First-principles data

compound & symmetry & system & functional & remark & result \\
\hline
Rb3PdH5 & P4/mbm & interstitial Cu & r²SCAN with HSE06 band edges & - & E$_{ZPL}$ (hole capture, initial charge 0) 2.79 eV; relaxation energy E$_{rel}$ (hole capture, initial charge 0) 0.65 eV; mean phonon energy ħω for hole capture at q = 0 123 meV; classical hole capture barrier (q = 0) 1.77 eV; PL band maximum ħω_max for radiative capture of a VBM hole in charge state 0 2.14 eV \\
Bi$_6$O$_{15}$P$_2$Zn & #5 & V$_\text{Bi}$ center, on the 4c site with fractional coordinates (0.07, 1.01, 0.92) & r²SCAN with HSE06 band edges & further charges may be stable & zero-phonon line (ZPL) for electron capture at q = +1 2.53 eV; reorganization energy for electron capture by the q = +1 defect 1.71 eV; average phonon energy ⟨ħω⟩ for electron trapping at a defect of charge +1 74 meV; classical barrier for nonradiative electron capture in the +1 charge state 0.10 eV \\
BiCa$_2$F & #14 & O$_\text{Bi}$ center & r²SCAN+rVV10 with HSE06 band edges & - & E$_{ZPL}$ (hole capture, initial charge 0) 1.00 eV; relaxation energy E$_{rel}$ (hole capture, initial charge 0) 0.40 eV; mean phonon energy ħω for hole capture at q = 0 24 meV; lower limit of the Huang-Rhys parameter for hole capture at q = 0 16.6; classical hole capture barrier (q = 0) 0.22 eV; PL band maximum ħω_max for radiative capture of a VBM hole in charge state 0 0.60 eV \\
O$_5$SiY$_2$ & #14 & V$_\text{Y}$ center, Wyck. 4e, frac. coords [0.03, 0.13, 0.23] & r²SCAN with HSE06 band edges & - & zero-phonon line (ZPL) for electron capture at q = -2 4.35 eV; reorganization energy for electron capture by the q = -2 defect 1.49 eV; average phonon energy ⟨ħω⟩ for electron trapping at a defect of charge -2 46 meV; Huang–Rhys factor S (lower bound, electron capture, q = -2) 32.5; classical barrier for nonradiative electron capture in the -2 charge state 1.38 eV; PL band maximum ħω_max for radiative capture of a CBM electron in charge state -2 2.87 eV \\
O$_3$W & #113 & Ho$_\text{W}$ center & r²SCAN with HSE06 band edges & The perfect crystal gains by a distortion that a defect or a carrier set off in another calculation, so it is probably unstable at 0 K, and these numbers are for the undistorted form & zero-phonon line (ZPL) for electron capture at q = -2 1.48 eV; average phonon energy ⟨ħω⟩ for electron trapping at a defect of charge -2 60 meV; classical barrier for nonradiative electron capture in the -2 charge state 0.04 eV \\
BaO$_3$Zr & #167 & O$_\text{i}$ center & r²SCAN with HSE06 band edges & further charges may be stable & E$_{ZPL}$ (hole capture, initial charge -2) 2.40 eV; relaxation energy E$_{rel}$ (hole capture, initial charge -2) 1.35 eV; PL band maximum ħω_max for radiative capture of a VBM hole in charge state -2 1.05 eV; photoluminescence linewidth at 300 K for recombination of a valence-band hole with the defect in charge state -2 0.68 eV \\
B$_5$O$_{12}$Tm$_3$ & #53 & V$_\text{B}$ center, crystallographic site 8i, (x, y, z) = (0.2, 0.47, 0.15) & r²SCAN with HSE06 band edges & - & zero-phonon line (ZPL) for electron capture at q = -2 4.54 eV; average phonon energy ⟨ħω⟩ for electron trapping at a defect of charge -2 72 meV; PL band maximum ħω_max for radiative capture of a CBM electron in charge state -2 3.49 eV \\
C$_{19}$H$_{13}$BrO$_3$S & #2 & N$_\text{O}$ center, crystallographic site 2i, (x, y, z) = (0.28, 0.72, 0.01) & r²SCAN+rVV10 with HSE06 band edges & - & zero-phonon line (ZPL) for electron capture at q = 0 2.03 eV; reorganization energy for electron capture by the q = 0 defect 0.23 eV; average phonon energy ⟨ħω⟩ for electron trapping at a defect of charge 0 119 meV; classical barrier for nonradiative electron capture in the 0 charge state 3.52 eV; PL band maximum ħω_max for radiative capture of a CBM electron in charge state 0 1.80 eV; FWHM at 300 K of the luminescence from electron capture by a centre of charge 0 0.39 eV \\
double perovskite La$_2$MgO$_6$Pt & - & V$_\text{Mg}$ center & r²SCAN with HSE06 band edges & further charges may be stable & zero-phonon line (ZPL) for electron capture at q = -1 3.20 eV; reorganization energy for electron capture by the q = -1 defect 0.67 eV; average phonon energy ⟨ħω⟩ for electron trapping at a defect of charge -1 65 meV; Huang–Rhys factor S (lower bound, electron capture, q = -1) 10.4; classical barrier for nonradiative electron capture in the -1 charge state 2.38 eV; PL band maximum ħω_max for radiative capture of a CBM electron in charge state -1 2.53 eV \\
double perovskite Ba2MgWO6 & Fm-3m & Pr on Ba's site & r²SCAN with HSE06 band edges & further charges may be stable & E$_{ZPL}$ (hole capture, initial charge 0) 3.60 eV; relaxation energy E$_{rel}$ (hole capture, initial charge 0) 0.95 eV; mean phonon energy ħω for hole capture at q = 0 75 meV; lower limit of the Huang-Rhys parameter for hole capture at q = 0 12.7; classical hole capture barrier (q = 0) 1.86 eV; PL band maximum ħω_max for radiative capture of a VBM hole in charge state 0 2.65 eV \\
CrK$_3$MnO$_8$ & #160 & Mn$_\text{i}$ center & r²SCAN with HSE06 band edges & further charges may be stable & zero-phonon line (ZPL) for electron capture at q = +2 1.41 eV \\
4H-CSi & - & vanadium at the carbon position, Wyckoff site 2a, x = 0, y = 0, z = 0.19 & DD-RSH-CAM & - & zero-phonon line (ZPL) for electron capture at q = +2 2.00 eV; reorganization energy for electron capture by the q = +2 defect 0.37 eV; average phonon energy ⟨ħω⟩ for electron trapping at a defect of charge +2 68 meV; Huang–Rhys factor S (lower bound, electron capture, q = +2) 5.4; classical barrier for nonradiative electron capture in the +2 charge state 1.80 eV; PL band maximum ħω_max for radiative capture of a CBM electron in charge state +2 1.63 eV \\